First-principles data

With PET-MAD-S 1.6 (machine-learned potential), we obtain for ZrV3Rh12 (Im-3m) a G_H of 132.2 GPa, a modulus of elasticity (Hill average) of 333.1 GPa, a c11 of 357.7 GPa, a c12 of 167.7 GPa, a c44 of 165.1 GPa and a Hill-averaged Poisson ratio of 0.260.
Calculations on Ga2Al2NP3 (P3m1) with GFN1-xTB (tight binding) yield a G_H of 34.73 GPa, a modulus of elasticity (Hill average) of 89.96 GPa, a c11 of 125.7 GPa, a c12 of 56.33 GPa, a c13 of 38.66 GPa and a c33 of 140.3 GPa.
With PET-MAD-S 1.6 (machine-learned potential), we obtain for ordered Mg0.5Hg0.5Te (Pmn2_1) a G_H of 11.67 GPa, a modulus of elasticity (Hill average) of 31.69 GPa, a Hill-averaged Poisson ratio of 0.358, an aggregate compressional wave velocity V_P of 3.026 km/s, a v_t (polycrystal) of 1.423 km/s and a Θ_D (elastic) of 146.3 K.
Calculations on Cs3YNb2O8 (P-3m1) with PBEsol yield a G_H of 21.15 GPa, a modulus of elasticity (Hill average) of 54.63 GPa, a c11 of 104.4 GPa, a c12 of 34.58 GPa, a c13 of 19.41 GPa and a c33 of 58.27 GPa.
Calculations on LiPbNO (R3m) with PBEsol yield a G_H of 29.66 GPa, a modulus of elasticity (Hill average) of 77.87 GPa, a c11 of 151.9 GPa, a c12 of 58.83 GPa, a c13 of 32.65 GPa and a c33 of 96.01 GPa.
Calculations on PdPt2NiGe2 (P3m1) with MACE-MPA-0 (machine-learned potential) yield a G_H of 37.35 GPa, a modulus of elasticity (Hill average) of 103.1 GPa, a c11 of 218.7 GPa, a c12 of 148.6 GPa, a c13 of 118.3 GPa and a c33 of 144.6 GPa.
Calculations on Cd2LaNi (Cmcm) with PET-OMat-S (machine-learned potential) yield a G_H of 24.61 GPa, a modulus of elasticity (Hill average) of 65.68 GPa, a Hill-averaged Poisson ratio of 0.335, an aggregate compressional wave velocity V_P of 3.534 km/s, a v_t (polycrystal) of 1.761 km/s and a Θ_D (elastic) of 209.6 K.
Calculations on Co2Pd2Pt (I4mm) with EAM (force field) yield a G_H of 60.05 GPa, a modulus of elasticity (Hill average) of 164.3 GPa, a c11 of 313.7 GPa, a c12 of 149.0 GPa, a c13 of 186.0 GPa and a c33 of 217.4 GPa.
Calculations on Rh5GaAs (P4/mmm) with PET-OMat-S (machine-learned potential) yield a G_H of 74.28 GPa, a modulus of elasticity (Hill average) of 197.8 GPa, a c11 of 280.7 GPa, a c12 of 133.1 GPa, a c13 of 169.1 GPa and a c33 of 253.2 GPa.
Calculations on AgHg2AlS4 (Ama2) with PET-OMat-S (machine-learned potential) yield a G_H of 10.68 GPa, a modulus of elasticity (Hill average) of 29.62 GPa, a maximum zone-centre phonon frequency ω_max of the modelled cell of 395.6 cm^-1, a Hill-averaged Poisson ratio of 0.387, an aggregate compressional wave velocity V_P of 3.211 km/s and a v_t (polycrystal) of 1.377 km/s.
Calculations on Hf2Nb3MoN6 (Amm2) with SevenNet-0 (machine-learned potential) yield a G_H of 84.62 GPa, a modulus of elasticity (Hill average) of 231.7 GPa, a Hill-averaged Poisson ratio of 0.369, an aggregate compressional wave velocity V_P of 6.323 km/s, a v_t (polycrystal) of 2.880 km/s and a Θ_D (elastic) of 433.8 K.
With PET-OMAD-S (machine-learned potential), we obtain for Ir3RhAl4 (I4/mmm) a G_H of 109.8 GPa, a modulus of elasticity (Hill average) of 282.0 GPa, a c11 of 375.3 GPa, a c12 of 120.2 GPa, a c13 of 159.3 GPa and a c33 of 335.9 GPa.
Calculations on AgZnSbO4 (I-4) with MACE-MPA-0 (machine-learned potential) yield a G_H of 13.99 GPa, a modulus of elasticity (Hill average) of 38.28 GPa, a c11 of 65.74 GPa, a c12 of 41.79 GPa, a c13 of 42.23 GPa and a c33 of 54.27 GPa.
Calculations on copper germanium telluride (Cu2GeTe3) (Cm) with MACE-MPA-0 (machine-learned potential) yield a G_H of 13.63 GPa, a modulus of elasticity (Hill average) of 36.87 GPa, a Hill-averaged Poisson ratio of 0.352, an aggregate compressional wave velocity V_P of 3.220 km/s, a v_t (polycrystal) of 1.538 km/s and a Θ_D (elastic) of 169.6 K.
Calculations on W2Ti2Ge3Si5 (P4mm) with SevenNet-l3i5 (machine-learned potential) yield a G_H of 65.33 GPa, a modulus of elasticity (Hill average) of 174.2 GPa, a c11 of 306.9 GPa, a c12 of 120.5 GPa, a c13 of 86.96 GPa and a c33 of 362.6 GPa.
Calculations on Zn2SnSeS3 (Cm) with PET-MAD-S 1.6 (machine-learned potential) yield a G_H of 26.25 GPa, a modulus of elasticity (Hill average) of 66.48 GPa, a maximum zone-centre phonon frequency ω_max of the modelled cell of 328.0 cm^-1, a mixing energy relative to Zn2SnSe4 and Zn2SnS4 in the P-42m structure of 2.173 meV/atom, a Hill-averaged Poisson ratio of 0.266 and an aggregate compressional wave velocity V_P of 4.352 km/s.